Simulation summary

Crystal & Space group & Case & Theory & Remark & Result \\
\hline
A15 V3Au & Pm-3n & -2% uniaxial strain along [110] & PBEsol+DMFT & - & electronic heat capacity coefficient γ 37.308 mJ/(mol K²) \\
BaPtCu2 & R3m & - & r²SCAN & - & energy above hull 80 meV/atom; cohesive energy 4.24 eV/atom; states at Fermi level 0.46 per eV per atom; unenhanced Sommerfeld coefficient 4.32 mJ/(mol K²); density 8.55 g/cm³; formation energy with spin-orbit coupling -0.350 eV/atom \\
CaCu3Ir4O12 & Im-3 & - & r²SCAN & - & energy above hull 61 meV/atom; cohesive energy 4.89 eV/atom; states at Fermi level 0.34 per eV per atom; unenhanced Sommerfeld coefficient 16.0 mJ/(mol K²); density 9.54 g/cm³; formation energy with spin-orbit coupling -1.095 eV/atom \\
Ti₂N (dititanium nitride) & P6₃/mmc & - & PBEsol+DMFT & - & electronic heat capacity coefficient γ 9.183 mJ/(mol K²) \\
Cu₉In₄ co-doped with Au (11 of 36 Cu sites) and Sn (3 of 16 In sites) & - & - & r²SCAN & it fails the test of stability & volume change on forming from the elements -7.73 %; heat of formation -0.0631 eV/atom; energy above competing phases 0.081 eV/atom \\
PbPd₂Li & Fm3̄m & - & r²SCAN & - & energy above hull 7 meV/atom; cohesive energy 3.58 eV/atom; states at Fermi level 0.40 per eV per atom; unenhanced Sommerfeld coefficient 3.76 mJ/(mol K²); density 10.66 g/cm³; formation energy with spin-orbit coupling -0.413 eV/atom \\
Ir₂Sr₂O₇ & Fd3̄m & - & r²SCAN & - & energy above hull 70 meV/atom; cohesive energy 5.13 eV/atom; states at Fermi level 0.55 per eV per atom; unenhanced Sommerfeld coefficient 14.2 mJ/(mol K²); density 7.86 g/cm³; formation energy with spin-orbit coupling -1.735 eV/atom \\
YLiSe₂ & R3̄m & - & r²SCAN & - & vibrational entropy (50 K) 14.4 J/(mol K); vibrational entropy (100 K) 50.0 J/(mol K); vibrational entropy (200 K) 106.4 J/(mol K); vibrational entropy (298 K) 143.6 J/(mol K); vibrational entropy (600 K) 211.6 J/(mol K); vibrational entropy (1000 K) 262.4 J/(mol K) \\
Fe₂₂MgB₆ & Fm3̄m & - & r²SCAN & - & energy above hull 50 meV/atom; cohesive energy 4.98 eV/atom; states at Fermi level 0.61 per eV per atom; unenhanced Sommerfeld coefficient 41.5 mJ/(mol K²); density 7.11 g/cm³ \\
Zn₄PdBa₂Ge₃ & P4̄m2 & - & r²SCAN & - & energy above hull 48 meV/atom; cohesive energy 3.05 eV/atom; states at Fermi level 0.26 per eV per atom; unenhanced Sommerfeld coefficient 6.0 mJ/(mol K²); density 6.72 g/cm³ \\
melt-quenched amorphous titanium niobium silicon lanthanum oxide (Ti₀.₆₉Nb₀.₂Si₀.₀₆La₀.₀₅O₂.₀₇₅) & - & - & r2SCAN+rVV10 & a learned potential made the glass & vibrational entropy at 300 K 2.14 k_B per atom; zero-point energy 75.0 meV/atom \\
Sr2PdGaN & P21/m & - & r²SCAN & - & energy above hull 48 meV/atom; cohesive energy 3.77 eV/atom; states at Fermi level 0.30 per eV per atom; unenhanced Sommerfeld coefficient 3.50 mJ/(mol K²); density 5.28 g/cm³ \\